| compound | space group | theory | remark | result |
|---|---|---|---|---|
| In2SrI4 | No. 12 | r2SCAN | - | unit-cell volume 621.3 Å³; number of formula units Z 2 |
| PdRuZr2 | No. 225 | r2SCAN | - | unit-cell volume (16 atoms) 287.1 Å³; volume per atom 17.95 Å³ |
| AuBiW2O8 | P-1 | r2SCAN | - | unit-cell volume 167.1 Å³; number of atoms in the cell 12 |
| IrSrH7 | No. 19 | r2SCAN | - | unit-cell volume (36 atoms) 348.1 Å³; volume per atom 9.670 Å³ |
| RbLi3Hg4Br12 | R32 | r2SCAN+rVV10 | - | unit-cell volume (hexagonal axes, 60 atoms) 1920 Å³ |
| Ta3Pd2PtIn3 | P-62m | HISS | - | unit-cell volume (9 atoms) 157.7 Å³ |
| MgZnO2 | Cm | LDA | - | unit-cell volume 184.6 Å³; number of formula units Z 4 |
| CuPt2Ge | No. 69 | r2SCAN | - | unit-cell volume (32 atoms) 456.0 Å³; volume per atom 14.25 Å³ |
| TiHfPb2O6 | No. 87 | PBE | - | unit-cell volume 266.0 Å³; number of formula units Z 2 |
| L12 Cu3Fe | - | PET-OMat-S (machine-learned potential) | not the ground state | unit-cell volume 47.92 Å³; number of formula units Z 1 |
| W5V2Ti | No. 139 | r2SCAN | - | unit-cell volume (Z = 2) 242.1 Å³; volume per atom 15.13 Å³ |
| Np2PaRb3S6 | No. 12 | r2SCAN+rVV10 | - | unit-cell volume 673.9 Å³; number of atoms in the cell 24 |